Calculated properties

A H interstitial in FeSi2 (Cmce, orthorhombic) was studied in r2SCAN with HSE06 band edges, where its (+/0) defect level above the top of the valence band equals 1.50 eV and its (+/0) defect level below the bottom of the conduction band equals 0.09 eV.
Within r2SCAN with HSE06 band edges, F incorporated on the O sublattice in Ba2SrWO6 (R-3, rhombohedral) (remark: further charges may be stable) is found to have a (+/0) defect level above the top of the valence band of 3.75 eV and a (+/0) defect level below the bottom of the conduction band of 0.68 eV.
Co incorporated on the Cd sublattice in hawleyite (CdS) was studied in r2SCAN with HSE06 band edges, where its (+/0) defect level above the top of the valence band equals 0.24 eV and its (+/0) defect level below the bottom of the conduction band equals 1.86 eV.
S on Zn's site in ZnGa2S4 (P-42m) was studied in r2SCAN with HSE06 band edges (remark: further charges may be stable), where its (3+/+) defect level above the top of the valence band equals 0.23 eV, its (3+/+) defect level below the bottom of the conduction band equals 2.94 eV, its (+/0) defect level above the top of the valence band equals 0.90 eV, its (+/0) defect level below the bottom of the conduction band equals 2.28 eV, its (0/2-) defect level above the top of the valence band equals 2.24 eV and its (0/2-) defect level below the bottom of the conduction band equals 0.94 eV.
Co incorporated on the Mg sublattice in Ba2MgC6O6N6 (R-3, rhombohedral) was studied in DD-RSH-CAM, where its (+/0) defect level above the top of the valence band equals 1.45 eV, its (+/0) defect level below the bottom of the conduction band equals 5.90 eV, its (0/-) defect level above the top of the valence band equals 7.21 eV and its (0/-) defect level below the bottom of the conduction band equals 0.15 eV.
A H interstitial in BaSi7N10 (Pc, monoclinic) was studied in DFT-HSE06, where its (+/-) defect level above the top of the valence band equals 3.11 eV and its (+/-) defect level below the bottom of the conduction band equals 2.16 eV.
The vanadium self-interstitial in zircon-type LuVO4 (I41/amd, tetragonal) was studied in r2SCAN with HSE06 band edges, where its (5+/4+) defect level above the top of the valence band equals 0.70 eV, its (5+/4+) defect level below the bottom of the conduction band equals 3.78 eV, its (4+/3+) defect level above the top of the valence band equals 1.15 eV, its (4+/3+) defect level below the bottom of the conduction band equals 3.33 eV, its (3+/2+) defect level above the top of the valence band equals 2.10 eV and its (3+/2+) defect level below the bottom of the conduction band equals 2.38 eV.
Ba incorporated on the Rb sublattice in RbNa2TmF6 (R3, rhombohedral) was studied in DD-RSH-CAM (remark: further charges may be stable; 4f levels left out), where its (+/0) defect level above the top of the valence band equals 11.64 eV, its (+/0) defect level below the bottom of the conduction band equals 1.51 eV, its (0/-) defect level above the top of the valence band equals 11.79 eV and its (0/-) defect level below the bottom of the conduction band equals 1.36 eV.
The Si self-interstitial in ZnSiSb2 (I-42d, tetragonal) was studied in r2SCAN+rVV10 with HSE06 band edges, where its (-/2-) defect level above the top of the valence band equals 0.80 eV and its (-/2-) defect level below the bottom of the conduction band equals 0.38 eV.
Within DFT-r2SCAN, C on O's site next to interstitial Cu in α-quartz SiO2 (P3221) (remark: the host may rearrange around C_O–Cu_i(-3); C_O–Cu_i(-3) may not be converged) is found to have a (-/3-) defect level above the top of the valence band of 6.51 eV.
Within DD-RSH-CAM, a H interstitial in ordered In0.125Ga0.875As (F-43m, cubic) is found to have a (+/-) defect level above the top of the valence band of 0.88 eV and a (+/-) defect level below the bottom of the conduction band of 0.32 eV.
C incorporated on the Bi sublattice in ordered Ca3BiAs0.5P0.5 (P21/c, monoclinic) was studied in DFT-HSE06, where its (3+/2+) defect level above the top of the valence band equals 0.05 eV, its (3+/2+) defect level below the bottom of the conduction band equals 1.32 eV, its (0/-) defect level above the top of the valence band equals 0.84 eV and its (0/-) defect level below the bottom of the conduction band equals 0.53 eV.
Within DFT-HSE06, the Si-N pair (Si_{Ge}–N_{O}) in quartz-type GeO2 is found to have a (+/0) defect level above the top of the valence band of 1.58 eV, a (+/0) defect level below the bottom of the conduction band of 3.88 eV, a (0/-) defect level above the top of the valence band of 3.63 eV and a (0/-) defect level below the bottom of the conduction band of 1.83 eV.
Si incorporated on the P sublattice in K3AlP2 (P-1, triclinic) (2i position, fractional coordinates 0.5, 0.83, 0.32) was studied in DFT-HSE06 (remark: further charges may be stable), where its (0/-) defect level above the top of the valence band equals 0.76 eV and its (0/-) defect level below the bottom of the conduction band equals 0.65 eV.
Within r2SCAN with HSE06 band edges, Ni on Zn's site in CdZn3O4 (Pmn21) (site 2a at 0 0.82 0.5) (remark: further charges may be stable) is found to have a (+/0) defect level above the top of the valence band of 1.42 eV and a (+/0) defect level below the bottom of the conduction band of 0.57 eV.
A H interstitial in BaTa2O6 (P-31m, trigonal) was studied in DD-RSH-CAM, where its (+/-) defect level above the top of the valence band equals 5.44 eV and its (+/-) defect level below the bottom of the conduction band equals 2.19 eV.